{"compound": "MgRuO4", "space_group": "P2/c", "method": "HSE06 hybrid DFT", "unit-cell volume (Z = 2) [Å³]": 127.4, "volume per atom [Å³]": 10.62}
{"compound": "TaSiC2", "space_group": "P6_3mc", "method": "GGA-PBE", "unit cell volume [Å³]": 99.75, "number of formula units Z": 2}
{"compound": "Hg3ZnSe4", "space_group": "I-42m", "method": "HSE12s", "volume of the unit cell [Å³]": 441.3, "number of atoms in the cell": 16, "volume per atom [Å³]": 27.58}
{"compound": "CsBi(SO4)2", "space_group": "R-3", "method": "r2SCAN meta-GGA", "volume of the conventional unit cell (hexagonal axes) [Å³]": 610.2, "number of atoms in the cell": 36, "volume per atom [Å³]": 16.95}
{"compound": "Zn4AlGa3O10", "space_group": "Fmm2", "method": "r2SCAN+rVV10", "unit cell volume [Å³]": 749.2, "number of atoms in the cell": 72}
{"compound": "HfCo3", "space_group": "Pm-3m", "method": "r2SCAN meta-GGA", "conventional cell volume [Å³]": 50.84, "number of atoms in the cell": 4}
{"compound": "LiZrPdGa", "space_group": "I-4m2", "method": "GGA-PBEsol", "unit-cell volume (Z = 2) [Å³]": 122.6}
{"compound": "PbSnO3", "space_group": "R3c", "method": "r2SCAN+rVV10", "volume of the unit cell (hexagonal axes, 30 atoms) [Å³]": 404.4}